Calculated properties

NaSb3F10 [P63] by r²SCAN → maximum e33 over all directions 0.65 C m⁻², piezoelectric coefficient d33 maximized over crystal orientation 27.9 pC/N, highest piezoelectric d constant for shear deformation 28.1 pC/N, magnitude of the hydrostatic piezoelectric coefficient dh 24.2 pC/N, maximum g33 over all directions 458 mV m/N, maximum k_t² 28.4 %
MgGa2SnAs4 [I-42m] by r2SCAN+rVV10 and r2SCAN → maximum e33 over all directions 0.07 C m⁻², piezoelectric coefficient d33 maximized over crystal orientation 0.8 pC/N, highest piezoelectric d constant for shear deformation 2.6 pC/N, magnitude of the hydrostatic piezoelectric coefficient dh 0.0 pC/N, maximum g33 over all directions 6.5 mV m/N, maximum k_t² 0.0 %
rhombohedral V₃MoO₆ [R3] by PBEsol+U → maximum e33 over all directions 0.48 C m⁻², piezoelectric coefficient d33 maximized over crystal orientation 1.4 pC/N, highest piezoelectric d constant for shear deformation 19.4 pC/N, magnitude of the hydrostatic piezoelectric coefficient dh 1.9 pC/N, maximum g33 over all directions 8.8 mV m/N, maximum k_t² 0.5 %
monoclinic SeS [C2] by r2SCAN+rVV10 and r2SCAN → maximum e33 over all directions 0.32 C m⁻², piezoelectric coefficient d33 maximized over crystal orientation 29.9 pC/N, magnitude of the hydrostatic piezoelectric coefficient dh 12.0 pC/N, maximum g33 over all directions 413 mV m/N, maximum k_t² 8.0 %, highest thickness-shear piezoelectric coupling K² 16.9 %
triclinic PdSi₃P₂ [P1] by r²SCAN → maximum e33 over all directions 0.68 C m⁻², piezoelectric coefficient d33 maximized over crystal orientation 3.7 pC/N, highest piezoelectric d constant for shear deformation 5.5 pC/N, magnitude of the hydrostatic piezoelectric coefficient dh 1.1 pC/N, maximum g33 over all directions 18.2 mV m/N, maximum k_t² 1.0 %
rhombohedral NbSeI [R3m] by r2SCAN+rVV10 and HSE06 → maximum e33 over all directions 0.09 C m⁻², piezoelectric coefficient d33 maximized over crystal orientation 1.1 pC/N, highest piezoelectric d constant for shear deformation 1.8 pC/N, magnitude of the hydrostatic piezoelectric coefficient dh 0.6 pC/N, maximum g33 over all directions 15.3 mV m/N, maximum k_t² 0.1 %
hexagonal Dy₃CuSiS₇ [P6₃] by r²SCAN → maximum e33 over all directions 1.51 C m⁻², piezoelectric coefficient d33 maximized over crystal orientation 29.7 pC/N, highest piezoelectric d constant for shear deformation 33.2 pC/N, magnitude of the hydrostatic piezoelectric coefficient dh 6.6 pC/N, maximum g33 over all directions 147 mV m/N, maximum k_t² 13.9 %
monoclinic YAl₇N₈ [Cm] by r²SCAN → maximum e33 over all directions 1.57 C m⁻², piezoelectric coefficient d33 maximized over crystal orientation 8.2 pC/N, highest piezoelectric d constant for shear deformation 11.5 pC/N, magnitude of the hydrostatic piezoelectric coefficient dh 1.1 pC/N, maximum g33 over all directions 76.4 mV m/N, maximum k_t² 8.3 %
SbB3O6 [C2] by r²SCAN → maximum e33 over all directions 0.91 C m⁻², piezoelectric coefficient d33 maximized over crystal orientation 15.2 pC/N, highest piezoelectric d constant for shear deformation 26.7 pC/N, magnitude of the hydrostatic piezoelectric coefficient dh 12.5 pC/N, maximum g33 over all directions 277 mV m/N, maximum k_t² 12.2 %
Al17O21N3 [P1] by r²SCAN → maximum e33 over all directions 0.18 C m⁻², piezoelectric coefficient d33 maximized over crystal orientation 0.9 pC/N, highest piezoelectric d constant for shear deformation 1.6 pC/N, magnitude of the hydrostatic piezoelectric coefficient dh 0.2 pC/N, maximum g33 over all directions 10.4 mV m/N, maximum k_t² 0.1 %
monoclinic AgCuGa₂Te₂Se₂ [C2] by r2SCAN+rVV10 and r2SCAN → maximum e33 over all directions 0.02 C m⁻², piezoelectric coefficient d33 maximized over crystal orientation 0.4 pC/N, highest piezoelectric d constant for shear deformation 2.1 pC/N, magnitude of the hydrostatic piezoelectric coefficient dh 0.2 pC/N, maximum g33 over all directions 3.8 mV m/N, maximum k_t² 0.0 %
orthorhombic La₃PSe₆ [Cmc2₁] by r2SCAN+rVV10 and r2SCAN → maximum e33 over all directions 0.27 C m⁻², piezoelectric coefficient d33 maximized over crystal orientation 5.5 pC/N, highest piezoelectric d constant for shear deformation 6.0 pC/N, magnitude of the hydrostatic piezoelectric coefficient dh 2.1 pC/N, maximum g33 over all directions 48.7 mV m/N, maximum k_t² 1.0 %